Calculated properties

Crystal & Space group & Theory & E$_{form}$ [eV/atom] \\
\hline
Fe-Pd-Pt compound FePd$_3$Pt$_2$ & Cmmm, no. 65 & r²SCAN & -0.2 \\
Ag2SbTe & Amm2 & r²SCAN & 0.1 \\